Formula & Space group & Case & Theory & Remark & Formation energy [eV/atom] \\
\hline
Ti2ZrC & R-3m & - & r²SCAN & - & -0.5 \\
In3PdCa3Ge2 & P-62m & - & r²SCAN & - & -0.7 \\
GaIr2Y2 & Immm & - & r²SCAN & - & -1.0 \\
Cu5AgNb2Ti2 & P4mm & - & WC & doubtful: it includes the strain energy of another functional's geometry & 0.1 \\
ordered Mg2Pd3Sb0.5As0.5 & C2/m & - & DFT-LDA & doubtful: it includes the strain energy of another functional's geometry & -0.6 \\
1:2 ordered perovskite Nb2MgCa3O9 & - & - & r²SCAN & - & -3.2 \\
Co2UGe2 & I4/mmm & - & r²SCAN & - & -0.4 \\
zircon-type ScPO4 & - & - & PBE+D3 & - & -3.0 \\
ZrMgSb & P4/nmm & - & rSCAN & - & -0.6 \\
Bi3La6SbTe2 & C2/m & - & r2SCAN+rVV10 & - & -1.5 \\
PuS2I2 & C2/m & - & r2SCAN+rVV10 & - & -1.1 \\
VMn8Ca8Si7O32 & Cm & - & HSE & - & -2.8 \\
PbCd3Se2S2 & P1 & P1 order with 50% unlike pairs & SevenNet-l3i5 (machine-learned potential) & - & -0.5 \\
Mo2WV5 & Pbam & - & r²SCAN & - & 0.0 \\
Sc2MgO4 & Fd-3m & - & HSE & - & -3.4 \\
La3Ru3Zn8 & Immm & - & r²SCAN & - & -0.3 \\